r²SCAN gives the calcium boride Ca7B2 (P2/m) a density ρ of 1.66 g/cm3, an energy above the convex hull of competing phases of 55 meV/atom, an energy of cohesion of 3.07 eV atom⁻¹ and a DOS at EF of 0.91 per eV per atom.